1. NbTaHfC3 (P-3m1, No. 164): BLYP enthalpy of formation -0.9 eV atom⁻¹
2. TaCoSr3O7 (Aea2, No. 41): r²SCAN+U enthalpy of formation -2.9 eV atom⁻¹